First-principles data

[r²SCAN] SrRhIrP2 (strontium rhodium iridium phosphide) (P3221, No. 154): stiffness coefficient c11 = 199 GPa, stiffness coefficient c12 = 113 GPa, stiffness coefficient c13 = 93.9 GPa, stiffness coefficient c33 = 228 GPa, stiffness coefficient c44 = 72.5 GPa, stiffness coefficient c14 = 7.4 GPa